Calculated properties

r2SCAN+U fit to orders, Monte Carlo run on CaMnTc2O6 (calcium manganese technetium oxide) (R3, rhombohedral), transition: Curie finished: Curie temperature from energy mapping = 559 K
r2SCAN+U fit to orders, Monte Carlo run on paramontroseite VO2 (Pnma, orthorhombic) finished: Curie temperature from energy mapping = 98 K